DFT results

* Y₃Sc₂InN₆ (C2/m, no. 12): r2SCAN+D3(BJ) heat of formation -1.72 eV/atom
* Ba₃CaIrO₆ (R3̄c, no. 167): r2SCAN (remark: without LO-TO splitting) highest phonon wavenumber at q = 0 (without LO–TO splitting) 584 cm-1